Calculated properties

r²SCAN predicts that Cs13NaMgGe16 (P21/c) has a unit cell volume (62 atoms) of 2575 Å³. PET-OMat-S (machine-learned potential) gives Pb2SnSSe2 (P-3m1) a unit cell volume of 169.8 Å³ and a number of atoms in the cell of 6. r²SCAN predicts that Ti3Ga2 (P4/mbm) has a unit cell volume of 162.8 Å³ and a number of atoms in the cell of 10. r2SCAN+rVV10 gives TlPCl3 (P-1) a unit cell volume of 314.6 Å³ and a number of formula units Z of 2. HSE06 gives Fr2ScInCl6 (Fm-3m) a unit cell volume of 1384 Å³, a number of atoms in the cell of 40 and a volume per atom of 34.61 Å³. r²SCAN gives Ca2MgNiGa6 (P-3m1) a unit cell volume of 196.7 Å³ and a number of atoms in the cell of 10. r2SCAN+rVV10 gives ScHI2 (Immm) a unit cell volume (Z = 2) of 231.4 Å³. GGA-PBE predicts that cubic HfO2 (Fm-3m) has a unit cell volume (12 atoms) of 129.4 Å³. r²SCAN predicts that D019 V3Sn has a unit cell volume (Z = 2) of 123.2 Å³. HSE06 gives cerussite (PbCO3) (Pnma) a unit cell volume (20 atoms) of 275.0 Å³. MACE-MPA-0 (machine-learned potential) predicts that PbHgSeTe (P3m1) has a unit cell volume (4 atoms) of 155.5 Å³ and a volume per atom of 38.87 Å³. r2SCAN+rVV10 predicts that CuReCl4 (P63mc) has a unit cell volume of 765.4 Å³, a number of atoms in the cell of 36 and a volume per atom of 21.26 Å³. r²SCAN predicts that Mn4Rh (Cmmm) has a unit cell volume (Z = 4) of 281.6 Å³. GGA-PBEsol predicts that RbSrBi (Imm2) has a unit cell volume (Z = 4) of 507.3 Å³. r²SCAN predicts that MgZn4Te5 (I-4) has a unit cell volume of 591.6 Å³, a number of formula units Z of 2 and a volume per atom of 29.58 Å³. r²SCAN predicts that PbTi2O5 (Pmmn) has a unit cell volume of 220.0 Å³ and a number of atoms in the cell of 16. HSE06 predicts that HgGa4P4Se (R3m) has a unit cell volume (hexagonal axes) of 654.4 Å³ and a number of atoms in the cell of 30. PET-MAD-S 1.6 (machine-learned potential) gives Hg4ZnSe5 (R3m) a unit cell volume (hexagonal axes) of 849.4 Å³ and a number of formula units Z of 3. MACE-MPA-0 (machine-learned potential) predicts that Ca3Cu4Ga4 (I-43m) has a unit cell volume of 431.0 Å³, a number of atoms in the cell of 22 and a volume per atom of 19.59 Å³. r²SCAN predicts that LaSb3O9 (P21/m) has a unit cell volume (Z = 2) of 336.2 Å³. HSE06+D3 gives zinc-blende AlAs a unit cell volume (8 atoms) of 177.1 Å³ and a volume per atom of 22.14 Å³. r²SCAN predicts that Fe13Ge3 (Pm-3m) has a unit cell volume of 192.6 Å³ and a number of formula units Z of 1. GGA-PBEsol gives BaAu4As2 (C2/m) a unit cell volume (Z = 2) of 325.4 Å³. GGA-PBEsol gives VW2GeSi5 (I4mm) a unit cell volume of 240.3 Å³ and a number of formula units Z of 2.